Calculated properties

According to r2SCAN+U+rVV10, TiNa6I8 in R-3m, no. 166 has a formation energy of -1.4 eV/atom.
According to r2SCAN with HSE06 band edges, the H_i defect in SnZn2O4 in Cmmm, no. 65 (optimal growth conditions for forming the defect) has a formation energy with Fermi level in mid gap of -0.95 eV.
According to DFT (PBEsol), the (10-11) surface of Zr2PbC in P63/mmc has a surface energy of 1.8 J/m2.
According to r2SCAN + spin-orbit coupling, MgNa3Cs3Br8 in R-3m, no. 166 has a valence spin splitting of 0.00 meV, a valence spin splitting coefficient α of 0.00 eV Å, a conduction spin splitting of 0.00 meV and a conduction spin splitting coefficient α of 0.00 eV Å.
At the DFT (PBEsol) level, Ag2GeS3 in Imm2 shows a formation energy of -0.2 eV/atom. Experiment gives Ag2GeS3 (Cmc21) a formation enthalpy of -198 kJ/mol (298 K, EMF).
At the DFT (r2SCAN) level, Sn3Ca2Sr5N2 in Cmmm, no. 65 shows a permittivity at 633 nm (ε1) of 6.9 and a permittivity at 633 nm (ε2) of 11.
According to DFT (r2SCAN), Pu4US10 in I4/m, no. 87 has a cohesive energy of 5.02 eV/atom, a density of 7.50 g/cm³ and a formation energy with spin-orbit coupling of -1.829 eV/atom.
At the DFT (PBEsol) level, Bi2Ba5OSe in P4/mmm, no. 123 shows a hole mass (harmonic mean over directions) of 0.160 m_e, a shear modulus (Hill average) of 20.41 GPa, a Young's modulus (Hill average) of 51.49 GPa, an elastic constant C11 of 69.30 GPa and an elastic constant C12 of 20.03 GPa.
According to DFT (r2SCAN), GaCu15 in P4/mmm, no. 123 has an interband ε2 (3 eV) of 7.1 and an interband ε2 (5 eV) of 6.7.
At the hybrid DFT (HSE06) level, the (100) surface of PtSnSe4 in C2/m (ending in Se over Se and PtSn, from the bulk band edges) shows a surface electron affinity of 4.5 eV.
According to HSE06 + spin-orbit coupling, holes in c-HfO2 has a Seebeck coefficient at 600 K (doping 1e+18 per cm³) of 715 μV/K, a Seebeck coefficient at 600 K (doping 1e+19 per cm³) of 517 μV/K, a Seebeck coefficient at 600 K (doping 1e+20 per cm³) of 321 μV/K and a Seebeck coefficient at 600 K (doping 1e+21 per cm³) of 144 μV/K.
At the DFT (r2SCAN) level, Zr11Sb18 in I-42d shows a permittivity at 633 nm (ε1) of 9.0 and a permittivity at 633 nm (ε2) of 18.
According to DFT (r2SCAN), GaCoV in P63/mmc, no. 194 has a net magnetic moment of 0.0 μB/atom.
At the hybrid DFT (HSE06) level, rock-salt TaC in Fm-3m, no. 225 (uniaxially strained by +3% along [111]) (remark: doubtful) shows an energy relative to the unstrained cell of 15.51 meV/atom.
At the DFT (PBEsol) level, Pd12Mn3Mo in P4/mmm, no. 123 (under 3 GPa) shows a change in volume of -1.473 %.
According to DFT (r2SCAN), Zn2Cd2S3Se in R3m, no. 160 (remark: doubtful) has a lattice thermal conductivity along the c axis at 300 K of 6.385 W/(m K).
According to DFT (PBEsol), ScSi2 in Cmcm, no. 63 has a density of states within about 0.2 eV of the Fermi level of 0.358 states/eV per atom, a Drude plasma energy (mean over directions) of 5.381 eV and a resistivity times mean free path, ρλ (mean over directions) of 12.52 10⁻¹⁶ Ω m².
According to r2SCAN's bands with HSE06's correction to the gap (without spin-orbit coupling), half-Heusler SnRhTa (temperature: 600, carriers: holes, doping: 19) has a theoretical band gap of the bands used of 1.62 eV.
According to DFT (r2SCAN), A15 IrCr3 has a permittivity at 633 nm (ε1) of 7.1 and a permittivity at 633 nm (ε2) of 34.
According to SevenNet-0 (machine-learned potential), InAl3N3Sb in Pm (remark: doubtful: it relaxed to a cell whose proportions differ from the given one's by over 8%) has a shear modulus (Hill average) of 16.29 GPa, a Young's modulus (Hill average) of 44.09 GPa, a Poisson's ratio (Hill average) of 0.353, a longitudinal speed of sound in a polycrystal of 4.038 km/s, a transverse speed of sound in a polycrystal of 1.923 km/s and an elastic Debye temperature of 250.7 K.
According to r2SCAN+D3(BJ), LaHI2 in R3m, no. 160 has a lowest optical phonon at the zone centre (negative if imaginary) of 71.68 cm⁻¹.
According to DFT (r2SCAN), RhNi12Co3 in P4/mmm, no. 123 has a states at the Fermi level per eV per atom of its element (Co 3d) of 1.06, a states at the Fermi level per eV per atom of its element (Ni 3d) of 0.93 and a states at the Fermi level per eV per atom of its element (Rh 4d) of 0.89.
At the DFT (r2SCAN) level, Zn2SeS in P-4m2 shows a density of 4.76 g/cm³, an energy above competing phases of 10 meV/atom and a cohesive energy of 3.01 eV/atom.
At the DFT (r2SCAN) level, ZrSi on InAlAs2(110) shows an interface energy of 0.87 J/m².